DFT results

CdAgSb (F4̄3m) was studied in DFT (PBEsol), where its lowest zone-centre optic mode frequency (negative when imaginary) equals 92.20 cm-1, its orientation-averaged linear thermal expansion coefficient αL(300 K) equals 17.02 ppm/°C, its Grüneisen parameter at 300 K equals 2.122, its constant-pressure heat capacity (Cp) at 300 K equals 76.41 J/(mol K) and its entropy at 298.15 K equals 145.38 J/(mol K). bcc Mo was studied in DFT (PBEsol), where its orientation-averaged linear thermal expansion coefficient αL(300 K) equals 5.025 ppm/°C, its constant-pressure heat capacity (Cp) at 300 K equals 23.79 J/(mol K) and its entropy at 298.15 K equals 28.82 J/(mol K). In the lab, it shows a linear thermal expansion coefficient of 4.9 10⁻⁶/K (fiber), a heat capacity of 24.1 J/(mol K) and a standard entropy of 6.8 cal/(mol K) (298 K). Within harmonic phonons (r2SCAN+U, with PBE+U's Born charges), MgVO2 (P4/mmm) is found to have a first phononic bandgap edge ratio f_upper/f_lower from r2SCAN+U (1 when there is no gap) of 1, a r2SCAN+U ZPE of 67.8 meV/atom, a S_vib (298 K, r2SCAN+U) of 63.2 J/(mol K) and a harmonic lattice specific heat at T = 298 K at the r²SCAN+U level of 76.8 J/(mol K). Within PET-OMAD-S (machine-learned potential), Si₃C₅ (P4̄3m) is found to have an orientation-averaged linear thermal expansion coefficient αL(300 K) of 3.065 ppm/°C, a Grüneisen parameter at 300 K of 0.941, a constant-pressure heat capacity (Cp) at 300 K of 100.96 J/(mol K) and an entropy at 298.15 K of 57.448 J/(mol K). ZnO (F-43m) was studied in DFT (PBEsol), where its orientation-averaged linear thermal expansion coefficient αL(300 K) equals 3.158 ppm/°C, its Grüneisen parameter at 300 K equals 0.493, its constant-pressure heat capacity (Cp) at 300 K equals 40.18 J/(mol K) and its entropy at 298.15 K equals 45.28 J/(mol K). When ZnO (P63mc) is measured, the heat capacity is 41.1 J/(mol K) (298 K). When ZnO (wurtzite, P63mc) is measured, the linear thermal expansion coefficient is 6.77 10⁻⁶/K and the Grüneisen parameter is 0.801 (298 K, thermodynamic, from expansion, bulk modulus and heat capacity). When ZnO (zincite, P63mc) is measured, the standard entropy is 43.9 J/(mol K) (298 K). Within PBEsol, harmonic, Zr₉Be₈Si₄Te₃ (P6̄2m) is found to have an upper bound over lower bound of the lowest phononic bandgap from DFT-PBEsol (taken as 1 without a gap) of 1.29, a PBEsol zero-point energy of 57.6 meV/atom and a PBEsol vibrational entropy S_vib at 298 K of 535 J/(mol K). Hf₃Ir₂Si₃ (Cmcm) was studied in a learned potential, quasi-harmonic to first order, at constant pressure, on a structure that the potential relaxed and DFT didn't, where its molar heat capacity Cp at 300 K using a machine-learning force field equals 181.6 J/(mol K). Within a learned potential, harmonic, at constant volume, on a structure that the potential relaxed and DFT didn't, RbTlP₂Se₆ (Imm2) (element: Tl) is found to have a constant-volume heat capacity CV at 298 K (MLIP, harmonic approximation) of 230 J/(mol K).